[PBEsol] VZr15Si16 (space group Cm, no. 8): cell volume = 1090 Å³, number of formula units Z = 2